Simulation summary

Crystal  Space group  Method  Remark  Energy of mixing ΔE_mix (reference states: SnB2O3F2 and GeB2O3F2, both in space group P31m) [meV atom⁻¹]
SnGeB4O6F4  #8  DFT-HSE06  doubtful: it includes the strain energy of another functional's geometry  0.737